DFT results

Within r2SCAN, CaPdCuSi₂ (No. 119) is found to have an imaginary part of the dielectric constant due to interband transitions at 0.5 eV of 48, an imaginary part of the dielectric constant due to interband transitions at 0.75 eV of 26, an imaginary part of the dielectric constant due to interband transitions at 1 eV of 21, an imaginary part of the dielectric constant due to interband transitions at 1.25 eV of 19, an imaginary part of the dielectric constant due to interband transitions at 1.5 eV of 12 and an imaginary part of the dielectric constant due to interband transitions at 2 eV of 8.9. a W/GaAs(001) Schottky junction was studied in r2SCAN with HSE06 band edges (remark: this method failed a lab check: a barrier's change between two contacts on one III–V crystal; this method failed a lab check: a barrier's change between two nitrides or other such compounds on Si or Ge), where its E_c − E_F at the interface equals 0.711 eV and its E_F − E_v at the interface equals 0.515 eV. In the lab, W on GaAs shows a Schottky barrier for electrons of 0.8 eV (photoelectric response). Within r2SCAN+rVV10, Ag₂GeSiTe₄ (No. 42) is found to have an electron DOS effective mass of 0.24 m_0, an effective density of states at the conduction band edge at 300 K of 3e+18 cm^-3, an energy separation to the next conduction band of 2.02 eV, a valence-band hole effective mass of 0.40 m_0, a hole DOS mass m_dh of 0.65 m_0 and an effective valence band density of states (300 K) of 1.3e+19 cm^-3. GdH₂Br (No. 166) was studied in r2SCAN+rVV10, where its net spin moment equals 0.00 μB per atom. TaNb₁₂Sb₃ (No. 47) was studied in r2SCAN, where its imaginary part of the dielectric constant due to interband transitions at 3 eV equals 21 and its imaginary part of the dielectric constant due to interband transitions at 5 eV equals 11. Within HSE06, Co6Zn5Ge (P2/m) is found to have a theoretical band gap of 0.00 eV. In5As3Se3 (Pmm2) was studied in r2SCAN+rVV10, where its formation energy relative to the convex hull equals 15 meV atom⁻¹, its cohesive energy of the solid equals 3.26 eV atom⁻¹ and its density equals 5.39 g/cm3. Within HSE06, Li on Zr's site in amorphous ZrO2 (remark: this method missed its lab check; a learned potential made the glass) is found to have a trap level σ over sites (vertical transition -2 → -3, energies from E_v) of 0.18 eV. HfZrMnSi₂ (No. 12) was studied in r2SCAN, where its net spin moment equals 0.00 μB per atom. Within PBEsol, In₄Se₃S₂ (No. 12) is found to have a θ_D^el of 238.0 K. Within r2SCAN+rVV10 with HSE06 band edges, Cr on the Nb site (CrNb) in Ag₃NbSe₂S₂ (No. 35) (remark: further charges may be stable) is found to have an unpaired electron number in the q = 0 state of 1 and an unpaired electron number in the q = -1 state of 2. Within r2SCAN, a neutral missing Pt atom (VPt) in Mg₂Pt₃Si (No. 166) (in the platinum-rich limit) is found to have a defect formation enthalpy ΔH_f of 1.97 eV. The (010) surface of CoCu2Al4 (Cm) (4.1 Å film) was studied in LDA, where its net spin moment equals 0.13 μB per atom. Within r2SCAN+U, La₂MgCrO₆ (No. 2) is found to have a nearest-neighbour bond length d(Cr–O) of 1.89 Å, a nearest-neighbour bond length d(Mg–O) of 2.03 Å and a nearest-neighbour bond length d(La–O) of 2.41 Å. an YOF(0001)/BaO₂(001) junction was studied in r2SCAN+rVV10 with HSE06 band edges, where its VBM of YOF relative to BaO₂ equals -2.12 eV and its CBM of YOF relative to BaO₂ equals 0.678 eV. CaIn₂SnBr₆ (No. 146) was studied in HSE06, where its theoretical band gap equals 3.46 eV.